Q: What does DFT (r2SCAN) give for NiRhSi (P4/nmm, tetragonal)?
A: The energy above the convex hull is 37 meV atom⁻¹, the E_coh per atom is 5.61 eV/atom, the N(EF) is 0.65 per eV per atom, the bare electronic specific heat coefficient γ is 4.62 mJ/(mol K²) and the D_calc is 8.71 g/cm^3.

Q: What does DFT (r2SCAN) give for MnNiCuGa (F4̄3m, cubic)?
A: The energy above the convex hull is 93 meV atom⁻¹, the E_coh per atom is 3.85 eV/atom, the N(EF) is 0.37 per eV per atom, the bare electronic specific heat coefficient γ is 3.52 mJ/(mol K²) and the D_calc is 8.29 g/cm^3.

Task: estimate the DFT (r2SCAN) result for Sr₂Y₂Si₂O (I4/mmm, tetragonal).
Answer: energy above the convex hull 0.0 meV atom⁻¹, E_coh per atom 4.86 eV/atom, N(EF) 0.09 per eV per atom, bare electronic specific heat coefficient γ 1.40 mJ/(mol K²) and D_calc 3.98 g/cm^3

Q: What does DFT (r2SCAN) give for Ti₄MoCo₅ (P4/mmm, tetragonal)?
A: The energy above the convex hull is 32 meV atom⁻¹, the E_coh per atom is 5.09 eV/atom, the N(EF) is 0.56 per eV per atom, the bare electronic specific heat coefficient γ is 13.2 mJ/(mol K²) and the D_calc is 7.23 g/cm^3.

Q: What does DFT (r2SCAN) give for Sc₂AuAlC (P4/mmm, tetragonal)?
A: The energy above the convex hull is 65 meV atom⁻¹, the E_coh per atom is 5.21 eV/atom, the N(EF) is 0.53 per eV per atom, the bare electronic specific heat coefficient γ is 6.30 mJ/(mol K²), the D_calc is 6.72 g/cm^3 and the formation energy with SOC is -0.686 eV/atom.

Q: What does DFT (r2SCAN) give for Mg2RhIr2Zn5 (P4/mbm)?
A: The energy above the convex hull is 78 meV atom⁻¹, the E_coh per atom is 3.36 eV/atom, the N(EF) is 0.34 per eV per atom, the bare electronic specific heat coefficient γ is 8.1 mJ/(mol K²), the D_calc is 9.30 g/cm^3 and the formation energy with SOC is -0.302 eV/atom.

Q: What does DFT (r2SCAN) give for CrIr₂Pt (P4/mmm, tetragonal)?
A: The energy above the convex hull is 56 meV atom⁻¹, the E_coh per atom is 6.08 eV/atom, the N(EF) is 0.75 per eV per atom, the bare electronic specific heat coefficient γ is 7.08 mJ/(mol K²), the D_calc is 18.64 g/cm^3 and the formation energy with SOC is -0.226 eV/atom.

Task: estimate the DFT (r2SCAN) result for Ba₃Mg₂Ga₂ (Pbcm, orthorhombic).
Answer: energy above the convex hull 52 meV atom⁻¹, E_coh per atom 2.45 eV/atom, N(EF) 0.37 per eV per atom, bare electronic specific heat coefficient γ 6.16 mJ/(mol K²) and D_calc 4.16 g/cm^3

Q: What does DFT (r2SCAN) give for La₂RhPtIn₄ (Amm2, orthorhombic)?
A: The energy above the convex hull is 16 meV atom⁻¹, the E_coh per atom is 4.40 eV/atom, the N(EF) is 0.55 per eV per atom, the bare electronic specific heat coefficient γ is 10.48 mJ/(mol K²), the D_calc is 9.13 g/cm^3 and the formation energy with SOC is -0.823 eV/atom.

Q: What does DFT (r2SCAN) give for Pt₆In₂H (Fm3̄m, cubic)?
A: The energy above the convex hull is 21 meV atom⁻¹, the E_coh per atom is 4.94 eV/atom, the N(EF) is 0.52 per eV per atom, the bare electronic specific heat coefficient γ is 10.98 mJ/(mol K²), the D_calc is 17.59 g/cm^3 and the formation energy with SOC is -0.328 eV/atom.

Task: estimate the DFT (r2SCAN) result for Sr₂Pt₄Ga₃Bi (P4̄m2, tetragonal).
Answer: energy above the convex hull 85 meV atom⁻¹, E_coh per atom 4.54 eV/atom, N(EF) 0.38 per eV per atom, bare electronic specific heat coefficient γ 9.1 mJ/(mol K²), D_calc 10.79 g/cm^3 and formation energy with SOC -0.782 eV/atom

Task: estimate the DFT (r2SCAN) result for CaY₂MgO (P4/mmm, tetragonal).
Answer: energy above the convex hull 87 meV atom⁻¹, E_coh per atom 4.22 eV/atom, N(EF) 0.79 per eV per atom, bare electronic specific heat coefficient γ 9.25 mJ/(mol K²) and D_calc 3.70 g/cm^3

Task: estimate the DFT (r2SCAN) result for Mg₆PtAg₂ (P3̄m1, trigonal).
Answer: energy above the convex hull 77 meV atom⁻¹, E_coh per atom 2.71 eV/atom, N(EF) 0.30 per eV per atom, bare electronic specific heat coefficient γ 6.39 mJ/(mol K²), D_calc 5.52 g/cm^3 and formation energy with SOC -0.289 eV/atom

Task: estimate the r²SCAN+rVV10 result for BaMn4Sb12 (Im-3).
Answer: energy above the convex hull 55 meV atom⁻¹, E_coh per atom 3.14 eV/atom, N(EF) 0.49 per eV per atom, bare electronic specific heat coefficient γ 19.5 mJ/(mol K²), D_calc 6.84 g/cm^3 and formation energy with SOC -0.224 eV/atom

Task: estimate the DFT (r2SCAN) result for Hf4CN3 (Pm-3m).
Answer: energy above the convex hull 13 meV atom⁻¹, E_coh per atom 7.66 eV/atom, N(EF) 0.26 per eV per atom, bare electronic specific heat coefficient γ 4.88 mJ/(mol K²), D_calc 13.5 g/cm^3 and formation energy with SOC -1.726 eV/atom

Q: What does DFT (r2SCAN) give for Zr2Ir5AlB2 (P4/mbm)?
A: The energy above the convex hull is 53 meV atom⁻¹, the E_coh per atom is 7.20 eV/atom, the N(EF) is 0.31 per eV per atom, the bare electronic specific heat coefficient γ is 7.4 mJ/(mol K²), the D_calc is 14.44 g/cm^3 and the formation energy with SOC is -0.879 eV/atom.